## GaYO3 in R3c
PBEsol results
V/N: 11.2 Å^3/atom